Computed values

formula	space group	functional	Frohlich mass (hole) [m_e]	Frohlich mass (electron) [m_e]
MgInAlF₆	No. 149	r²SCAN	1.6	0.92
hafnium disulphide	No. 166	r²SCAN	1.0	0.59